Calculated properties

Rb3SrNp2O9 (space group P-3m1) / HSE06 / computed least direct gap: 2.42 eV